Computed values

According to hybrid DFT (HSE06), the ZrNb3O6(10-11) surface (space group R-3) (O-terminated, with O and ZrNb beneath, from the bulk band edges) has a CBM depth below vacuum of 2.69 eV.